[HSE06] Bi₂Zr₃Sb [#63]: volume of the conventional unit cell (24 atoms) = 584.2 Å³, volume per atom = 24.34 Å³
[r2SCAN] AlGa₂PAs₂ [#156]: unit cell volume (6 atoms) = 132.6 Å³, volume per atom = 22.10 Å³
[r2SCAN] Sn₂In₂O₇ [#12]: unit cell volume = 328.8 Å³, number of atoms in the cell = 22
[PBE] CdZnSeTe [#25]: unit cell volume = 117.8 Å³, number of formula units Z = 1, volume per atom = 29.45 Å³
[PBEsol] Pr₂LiO₃H [#71]: unit cell volume (14 atoms) = 155.4 Å³
[r2SCAN+U] CoScZrO5 [P-1]: volume of the unit cell = 341.8 Å³, number of formula units Z = 4
[r2SCAN] CuYBC [#129]: volume of the unit cell = 100.8 Å³, number of atoms in the cell = 8
[r2SCAN] Au4In3SbO8 [R-3m]: cell volume V (hexagonal axes) = 736.7 Å³, number of atoms in the cell = 48, volume per atom = 15.35 Å³